First-principles data

Q: What does r²SCAN give for Ca2YCu [P4mm, tetragonal]?
A: The magnetic moment is 0.53 μB per formula unit.

Task: estimate the r²SCAN result for MgMoB3 [Cmcm, orthorhombic].
Answer: magnetic moment 0.00 μB per formula unit

Task: estimate the r²SCAN result for defect chalcopyrite zinc indium telluride.
Answer: magnetic moment 0.00 μB per formula unit

Task: estimate the PBE result for La3PbN [Pm-3m, cubic].
Answer: magnetic moment 0.00 μB per formula unit

Task: estimate the r²SCAN result for Cu6ZnAl [Fm-3m, cubic].
Answer: magnetic moment 0.00 μB per formula unit

Q: What does WC give for Fe6IrSi [R-3m, rhombohedral] (remark: another spin order may be lower)?
A: The magnetic moment is 14.23 μB per formula unit.

Task: estimate the r²SCAN result for Ho6HfTa5N12 [P-62m] (remark: 4f moments left out).
Answer: magnetic moment 0.00 μB per formula unit

Task: estimate the r2SCAN+rVV10 result for HgUCl4 [C2/c, monoclinic].
Answer: magnetic moment 2.00 μB per formula unit

Q: What does rev-vdW-DF2 give for tetragonal cesium bifluoride?
A: The magnetic moment is 0.00 μB per formula unit.

Q: What does r²SCAN give for monoclinic double perovskite Sr2HoSbO6 (remark: 4f moments left out)?
A: The magnetic moment is 0.00 μB per formula unit.

Task: estimate the LDA result for Na2NiO2 [R-3m] (remark: another spin order may be lower).
Answer: magnetic moment 1.36 μB per formula unit

Task: estimate the HSE06 result for YO(OH) (yttrium oxyhydroxide) [Pmn2_1, orthorhombic].
Answer: magnetic moment 0.00 μB per formula unit

Q: What does r²SCAN give for ScNi4Si2 [P4_2/mnm, tetragonal]?
A: The magnetic moment is 0.00 μB per formula unit.

Task: estimate the r2SCAN+rVV10 result for NbS2Br2 [C2/m, monoclinic].
Answer: magnetic moment 0.00 μB per formula unit

Q: What does r2SCAN+rVV10 give for LaYH4Cl2 [R3m]?
A: The magnetic moment is 0.00 μB per formula unit.

Q: What does r2SCAN+rVV10 give for Zr3AlC2 MAX phase [P6_3/mmc, hexagonal]?
A: The magnetic moment is 0.00 μB per formula unit.

Q: What does r2SCAN+rVV10 give for GaCrS3 [P3c1, trigonal] (remark: the magnetic order is undecided)?
A: The magnetic moment is 3.0 μB per formula unit.

Task: estimate the r²SCAN result for Ti2Ge3As [Amm2, orthorhombic].
Answer: magnetic moment 0.00 μB per formula unit

Q: What does r²SCAN give for NdNiRuGe2 [P4/nmm, tetragonal] (remark: 4f moments left out)?
A: The magnetic moment is 0.00 μB per formula unit.

Task: estimate the HSE06 result for CuGa4As3Se2 [I-4m2, tetragonal].
Answer: magnetic moment 0.00 μB per formula unit

Task: estimate the r2SCAN+U result for CuMgO2 [P4/mmm, tetragonal].
Answer: magnetic moment 0.00 μB per formula unit

Q: What does r2SCAN+rVV10 give for MgS5Br4 [P1, triclinic]?
A: The magnetic moment is 0.00 μB per formula unit.

Q: What does HSE06 give for Fe3Pt2PdNi6 [Pmm2] (remark: another spin order may be lower)?
A: The magnetic moment is 16.46 μB per formula unit.

Task: estimate the LDA result for MnPtS2 [C2/m].
Answer: magnetic moment 0.00 μB per formula unit

Task: estimate the LDA result for LiFe3C [Pm-3m, cubic].
Answer: magnetic moment 4.99 μB per formula unit

Task: estimate the r2SCAN+rVV10 result for BaAl2O(BO3)2 [R32].
Answer: magnetic moment 0.00 μB per formula unit

Q: What does PBE give for Na2Ca2O3 [I41md]?
A: The magnetic moment is 0.00 μB per formula unit.

Q: What does r²SCAN give for RuPo2 [Pa-3, cubic]?
A: The magnetic moment is 0.00 μB per formula unit.

Q: What does HSE06 give for Ga14O20S [P-1]?
A: The magnetic moment is 0.00 μB per formula unit.

Q: What does r2SCANh give for Ge15OsO32 [C2] (remark: the magnetic order is undecided)?
A: The magnetic moment is 2.00 μB per formula unit.

Task: estimate the LDA result for Mn2SeSO8 [Amm2, orthorhombic] (remark: another spin order may be lower).
Answer: magnetic moment 10.00 μB per formula unit

Q: What does HSE06 give for 2H-vanadium diselenide (remark: other calculations of this phase find no net moment)?
A: The magnetic moment is 1.00 μB per formula unit.